Formula & Symmetry & Theory & Calculated smallest direct gap [eV] \\
\hline
La₃Re₂O₁₀ & C2/m, No. 12 & hybrid DFT (HSE06) & 1.42 \\